Calculated properties

At the HISS+SOC level, ScZrRh₂ (P4/mmm) shows a unit cell volume of 68.36 Å³ and a number of formula units Z of 1.